First-principles data

| Compound | Symmetry | Method | Remark | Result |
|---|---|---|---|---|
| rhombohedral Cs2PbBi2Te5 | R-3m | r²SCAN+rVV10 | - | cell volume (hexagonal axes) 2356 Å³; number of formula units Z 6 |
| orthorhombic Ti6W3NiPd2 | Immm | r²SCAN+rVV10 | - | cell volume 360.6 Å³; number of atoms in the cell 24 |
| rhombohedral CsNS3 | R3m | hybrid DFT (HSE06) | - | cell volume (hexagonal axes, 15 atoms) 477.3 Å³; volume per atom 31.82 Å³ |
| hexagonal CaY5Al3 | P63/mcm | DFT (r2SCAN) | - | cell volume (18 atoms) 483.8 Å³ |
| tetragonal NaMg2GaTe4 | I-42m | r²SCAN+rVV10 | - | cell volume 537.8 Å³; number of atoms in the cell 16 |
| rhombohedral Mn2P2S3Se3 | R3 | rev-vdW-DF2 | - | cell volume (hexagonal axes, 30 atoms) 640.9 Å³ |
| CsCl-type YCd | - | DFT (PBEsol) | - | cell volume (Z = 1) 50.25 Å³; volume per atom 25.13 Å³ |
| GaC2N | Pmm2 | PET-OMat-S (machine-learned potential) | - | cell volume (4 atoms) 34.33 Å³ |
| monoclinic C30H10F6N2O4S2 | P21/c | rVV10 | - | cell volume 1164 Å³; number of atoms in the cell 108 |
| monoclinic Rb2CdSbH | P21/m | PET-OMat-S (machine-learned potential) | - | cell volume 363.4 Å³; number of atoms in the cell 10 |
| Cs2SnBr4I2 | I4/mmm | DFT (r2SCAN) | - | cell volume 721.6 Å³; number of atoms in the cell 18 |
| tetragonal Nb2Pd3Ag | P4mm | SevenNet-0 (machine-learned potential) | - | cell volume (Z = 1) 99.99 Å³ |
| Ba2CaSnTe4 | P2/m | DFT (PBEsol) | - | cell volume 291.6 Å³; number of atoms in the cell 8; volume per atom 36.45 Å³ |
| monoclinic Cu2ZnGaTe4 | C2 | DFT (PBEsol) | - | cell volume (Z = 2) 420.8 Å³ |
| tetragonal SrFeC | P4/nmm | r²SCAN+rVV10 | - | cell volume 108.6 Å³; number of atoms in the cell 6; volume per atom 18.10 Å³ |
| Sr6Cu2Sn7 | C2/m | DFT (r2SCAN) | - | cell volume 900.0 Å³; number of formula units Z 2; volume per atom 30.00 Å³ |
| cubic Co7Ge | Fm-3m | DFT-LDA | doubtful | cell volume (Z = 4) 318.7 Å³; volume per atom 9.960 Å³ |
| rhombohedral ordered MnSi0.75Ge0.25 | R3 | DFT (r2SCAN) | doubtful | cell volume (hexagonal axes, 24 atoms) 293.0 Å³ |
| Sr2Ca2Ru4Si3Ge | I4mm | DFT (PBEsol) | - | cell volume (24 atoms) 504.4 Å³ |
| orthorhombic Sr4CuNi3Ge2Si2 | Fmm2 | optPBE-vdW | doubtful: it relaxed to a cell whose proportions differ from the given one's by over 8% | cell volume 1132 Å³; number of atoms in the cell 48 |
| monoclinic TaSnTe4 | P2/m | PBE+D3(BJ) | - | cell volume 175.4 Å³; number of formula units Z 1; volume per atom 29.24 Å³ |
| tetragonal Yb2CdGe2 | P4/mbm | DFT (r2SCAN) | - | cell volume (Z = 2) 224.8 Å³; volume per atom 22.48 Å³ |
| rhombohedral Li4SrBi2 | R-3m | DFT (r2SCAN) | - | cell volume (hexagonal axes) 516.8 Å³; number of formula units Z 3 |
| KCl3 | P2/m | DFT (r2SCAN) | - | cell volume (4 atoms) 130.6 Å³ |